Calculated properties

When cubic Ca4P2Te in Fd-3m, no. 227 is calculated with r2SCAN+rVV10, the gap slope with pressure is -6.4 meV/GPa, the computed gap slope with log volume is 0.25 eV, the computed least direct gap slope with log volume is 0.22 eV and the hydrostatic bulk modulus is 38.9 GPa.
When hexagonal TiTa2AlC2 in P6_3/mmc, no. 194 is calculated with DFT (r2SCAN), the lattice constant a is 3.083 Å and the lattice constant c is 18.83 Å.
When orthorhombic Sr2AuIn5 in Cmcm, no. 63 is calculated with DFT (r2SCAN), the volume is 28.1 Å³ per atom.
We ran hybrid DFT (HSE06) on the N_Te–P_Te pair in cubic ZnTe in F-43m, no. 216 (remark: shallow levels aren't counted) and found that its lowest stable charge is -2 e.
When L12 Mn3Ge in Pm-3m is calculated with PET-OMat-S (machine-learned potential) (remark: without LO-TO splitting), the highest zone-center phonon is 306 cm⁻¹.
When monoclinic Hf2Se3 in P2_1/m, no. 11 is calculated with DFT (r2SCAN) (remark: metallic, and in good metals electrons carry most of the heat), the bulk over shear modulus is 1.66, the longitudinal sound speed is 3.59 km/s, the transverse sound speed is 2.07 km/s, the mean sound speed is 2.30 km/s, the Debye temperature is 240 K and the minimum lattice thermal conductivity is 0.53 W/(m K).
When rhombohedral Cs2Sn(IO3)6 in R-3, no. 148 is calculated with DFT (r2SCAN), the mean on site force constant (Cs) is 45 N/m, the mean on site force constant (Sn) is 403 N/m, the mean on site force constant (I) is 598 N/m and the mean on site force constant (O) is 216 N/m.
When orthorhombic YNiB4 in Pbam, no. 55 is calculated with DFT (r2SCAN), the resistivity times mean free path along worst axis is 35.6 ×10⁻¹⁶ Ω m².
We ran r2SCAN+rVV10 on Pn-3m SiC2N4(110) on Fd-3m Ge(110) and found that its work of separation is 1.23 J/m², its shortest distance across is 1.93 Å and its interface dipole is 0.983 eV.
We ran r2SCAN+U on monoclinic AgCuAlF6 in C2/c, no. 15 and found that its nearest neighbours (Al–F) is 1.80 Å, its nearest neighbours (Cu–F) is 1.91 Å and its nearest neighbours (Ag–F) is 2.43 Å.
We ran DFT (r2SCAN) on cubic AuIn5S8 in F-43m, no. 216 and found that its vibrational free energy (50 K) is 33 meV/atom, its vibrational free energy (100 K) is 28 meV/atom, its vibrational free energy (200 K) is 8 meV/atom, its vibrational free energy (298 K) is -23 meV/atom, its vibrational free energy (600 K) is -160 meV/atom and its vibrational free energy (1000 K) is -400 meV/atom.
When triclinic Ni8Pd2Cu in P-1, no. 2 is calculated with r2SCAN + spin-orbit coupling, the orbital moments (spins along [1 0.80 0.86], Pd) is 0.018 μB and the orbital moments (spins along [1 0.29 −0.86], Pd) is 0.019 μB.
We ran RPBE on the tetragonal Nb4N5 (001) surface in I4/m, no. 87 and found that its adsorption energy of N by RPBE is 0.82 eV.
We ran DFT (r2SCAN) on monoclinic Na2Cu2S3 in C2/m, no. 12 and found that its states at the Fermi level is 0.59 per eV per atom.
When rhombohedral AlN in R3m, no. 160 is calculated with DFT (r2SCAN) (remark: signs depend on the cell's orientation), the electrons' part of the Pockels coefficient (r22) is -0.01 pm/V.
We ran SOGGA11 on HfNb2Si3Ge3 in C2 and found that its volume is 16.5 Å³ per atom.
When CrMnIr6 in P4/mmm is calculated with DFT (r2SCAN), the unscreened plasma energy of free electrons is 5.87 eV, the least unscreened plasma energy over polarisations is 5.46 eV, the sunlight absorbed by an opaque piece is 30 %, the daylight through a 10 nm film is 9 %, the width of hyperbolic range is 0.00 eV and the mean interband ε2 from 800 to 2500 nm is 61.
When ganomalite (Ca5Pb9MnSi9O33) is calculated with r2SCAN+U, the nearest neighbours (Si–O) is 1.59 Å, the nearest neighbours (Pb–O) is 2.19 Å, the nearest neighbours (Mn–O) is 2.23 Å and the nearest neighbours (Ca–O) is 2.33 Å.
We ran DFT-PBEsol on orthorhombic Cs2Sn2Cl5I in Amm2, no. 38 (+1% biaxial strain parallel to (001)) (remark: without LO-TO splitting) and found that its highest zone-center phonon is 240 cm⁻¹.
We ran r2SCAN+D4 on a B_Si center in orthorhombic Ba2SiO4 (on 1 of 4 sublattice sites) (remark: doubtful: it includes the strain energy of another functional's geometry) and found that its substitution energy is 4.07 eV.
When trigonal Au3Sn2 in P-3m1, no. 164 is calculated with DFT (r2SCAN), the interband ε2 (0.5 eV) is 52, the interband ε2 (0.75 eV) is 63, the interband ε2 (1 eV) is 41, the interband ε2 (1.25 eV) is 44, the interband ε2 (1.5 eV) is 38 and the interband ε2 (2 eV) is 25.
When holes in monoclinic Sr3Ga2As4 in C2/c, no. 15 is calculated with r2SCAN + spin-orbit coupling, the Seebeck coefficient at 900 K (doping 1e+18 per cm³) is 526 μV/K, the Seebeck coefficient at 900 K (doping 1e+19 per cm³) is 339 μV/K, the Seebeck coefficient at 900 K (doping 1e+20 per cm³) is 166 μV/K and the Seebeck coefficient at 900 K (doping 1e+21 per cm³) is 64 μV/K.
We ran r2SCAN+rVV10 on K5BaI6 in C2/m and found that its electrons per atom (filled shells, K 3p) is 0.2, its electrons per atom (filled shells, Ba 5p) is 5.9, its band centre from the Fermi level (filled shells, Ba 5p) is -16.22 eV, its electrons per atom (filled shells, I 5p) is 5.7 and its band centre from the Fermi level (filled shells, I 5p) is -5.63 eV.
We ran DFT (r2SCAN) on MgGa2TiO6 in R3 and found that its electrons per atom (filled shells, Ga 4s) is 0.5, its band centre from the valence band top (filled shells, Ga 4s) is -5.51 eV, its electrons per atom (filled shells, Ga 4p) is 0.7, its band centre from the valence band top (filled shells, Ga 4p) is -3.47 eV, its electrons per atom (filled shells, Ti 3d) is 1.9 and its band centre from the valence band top (filled shells, Ti 3d) is -2.88 eV.
Experimentally, Mg2SiO4 (forsterite, Pnma) has a band gap of 8.7 eV (300 K, normal-incidence specular reflectance). We ran HSEsol on trigonal Mg2SiO4 in P-3m1, no. 164 and found that its computed widest gap near the Fermi level is 6.558 eV and its computed gap between filled and empty levels is 6.558 eV.
We ran rigid-ion Morse (force field) on Zn2SiO4-V in Imma (-2.4% biaxial strain in the (100) plane) and found that its energy relative to the unstrained cell is 12.93 meV/atom and its mean in-plane stress, positive in tension is -9.409 GPa.
When tetragonal ordered Hf0.875Ti0.125O2 in P-4m2, no. 115 is calculated with DFT (r2SCAN), the electronic permittivity is 4.92, the lowest optical vibration at Γ is 68 cm⁻¹, the highest vibration at Γ, with the longitudinal shift is 757 cm⁻¹ and the mean frequency of the polar vibrations is 165 cm⁻¹.
We ran DFT (r2SCAN) on hexagonal TiMoAlC in P6_3mc, no. 186 and found that its volume is 13.4 Å³ per atom.
We ran r2SCAN+rVV10 on trigonal Zr3TeCl7 in P3m1, no. 156 and found that its electron effective mass is 10.00 electron masses.
We ran DFT (r2SCAN) on Sc3CoCu in Fmmm and found that its elastic constant (C11) is 175 GPa, its elastic constant (C12) is 46.1 GPa, its elastic constant (C13) is 45.4 GPa, its elastic constant (C22) is 113 GPa, its elastic constant (C23) is 71.7 GPa and its elastic constant (C33) is 129 GPa.
When the junction between GaAs1−xSbx (x = 0.6875) and InxAl1−xAs (x = 0.3125) (substrate: In0.35Ga0.65As(001)) is calculated with HSE06 + spin-orbit coupling, the electron barrier from the first layer into the second is 0.135 eV, the hole barrier from the first layer into the second is 1.04 eV, the computed first layer's gap is 0.702 eV and the computed second layer's gap is 1.87 eV.
We ran DFT-PBEsol on tetragonal TiVPd2Si4 in P4/mmm, no. 123 and found that its formation energy is -0.52 eV per atom.